First-principles data

According to r²SCAN+U, NiCdFr2F6 (Fm-3m) has a maximum local moment m_max of 1.77 μB, a net magnetization of 0.00 T and an energy gain of the FM state over the most stable alternative spin configuration of -2 meV per magnetic atom. According to HSE06, GaHg2CuTe4 (I-42m) has a calculated direct band gap of 0.59 eV. According to r²SCAN linear response, cubic perovskite TlMnCl3 (Pm-3m) (transition: Néel) has a paramagnetic Curie temperature θ_p from linear-response theory of -225 K, a magnon bandwidth from linear-response theory of 22 meV and a spin-wave velocity v_sw from linear-response theory of 9.5 km/s. As measured, it has a Curie-Weiss temperature of -231 K (powder, fit above 160 K). At the HSE06 level, Nb2Hg2O7 pyrochlore shows a calculated direct band gap of 2.63 eV and a calculated electronic band gap E_g with SOC included of 1.97 eV. When it is measured, the band gap is 1.8 eV (n-type electrode). According to PET-MAD-S 1.6 (machine-learned potential), HfSiC2 (P-4m2) has a bulk modulus K of 170 GPa. At the r²SCAN+rVV10 level, Cs2LiLuCl6 (Fm-3m) shows a ΔE_f of -2.52 eV atom⁻¹. According to GGA-PBE, the H interstitial (H_i) in PdLa (I4_1/amd) has a binding energy of a single interstitial H atom of 0.55 eV, an excess volume of the cell with one added H atom over the pristine cell of 1.3 Å³ and a net cell magnetic moment change ΔM for one added H atom of 0.00 μB. At the PET-OMAD-S (machine-learned potential) level, Zr3Pb2BaO9 (Amm2) (+1% uniaxial strain parallel to [100]) shows an E_strain of 0.997 meV/atom and an axial stress under uniaxial loading (tensile positive) of 2.160 GPa. According to GGA-PBEsol, beta-HgS (F-43m) has a shear modulus (VRH average) of 15.85 GPa, a VRH-averaged elastic modulus E of 43.72 GPa, an elastic tensor component C11 of 71.35 GPa, an elastic tensor component C12 of 54.69 GPa, an elastic tensor component C44 of 24.34 GPa and a Hill-averaged Poisson ratio of 0.379. As measured, it has a C11 of 81.3 GPa (β, 300 K), a C12 of 62.2 GPa (β, 300 K) and a C44 of 26.4 GPa (β, 300 K). At the rev-vdW-DF2 level, Pt2KSe3 (R-3m) shows an atomic volume of 25.3 Å^3/atom. According to r²SCAN, eta-Ni6Mo6C has a ΔE_f of -0.08 eV atom⁻¹. At the rev-vdW-DF2 level, a 2D sheet of PtSnS2Se2 (P2/m) (2-layer stack) shows a cleavage energy E_cl of 0.31 J m⁻².